Computed values

RhPtSb (F-43m, cubic) by DFT (r2SCAN) => formation enthalpy -0.3 eV atom⁻¹
Sc5Te4Se4 (C2/m) by r²SCAN+rVV10 => formation enthalpy -1.6 eV atom⁻¹
Cu2NiIn (Pmmn, orthorhombic) by DFT (r2SCAN) => formation enthalpy 0.0 eV atom⁻¹
Rb2NaPdF6 (I4/mmm) by DFT (r2SCAN) => formation enthalpy -2.5 eV atom⁻¹
CaMnSiCO6 (R3, rhombohedral) by DFT (r2SCAN) => formation enthalpy -2.3 eV atom⁻¹
Pt3Ni7 (Pmm2) by DFT-LDA (remark: doubtful: it includes the strain energy of another functional's geometry) => formation enthalpy 0.0 eV atom⁻¹ [experimental value: Pt0.3Ni0.7 (alloy, Fm-3m): formation enthalpy = -7.811 kJ/mol (298 K, solid solution, from solid Pt and Ni)]
Cd2Sn2P3As (C2) by PET-OMat-S+D3(BJ) (machine-learned potential) => formation enthalpy -0.1 eV atom⁻¹
Na2TlPSe4 (P-421c, tetragonal) by r²SCAN+rVV10 => formation enthalpy -0.7 eV atom⁻¹
Cd4BeTe5 (I-4, tetragonal) by r²SCAN+rVV10 => formation enthalpy -0.5 eV atom⁻¹
YPtPO (P4/nmm, tetragonal) by DFT (r2SCAN) => formation enthalpy -2.1 eV atom⁻¹
K3Pb5ThF17 (P1, triclinic) by DFT (r2SCAN) => formation enthalpy -3.0 eV atom⁻¹
ZrTiSe2Te2 (P2/m) by rVV10 => formation enthalpy -1.0 eV atom⁻¹
AlOF (P21/c, monoclinic) by DFT (r2SCAN) => formation enthalpy -3.5 eV atom⁻¹
BaLi2AlS4 (I222, orthorhombic) by PBEsol+D3(BJ) (remark: doubtful: it includes the strain energy of another functional's geometry) => formation enthalpy -1.4 eV atom⁻¹
Ca4HgTe4S (Immm) by DFT (r2SCAN) => formation enthalpy -1.6 eV atom⁻¹
TiPdSn (P63/mmc) by DFT (r2SCAN) => formation enthalpy -0.5 eV atom⁻¹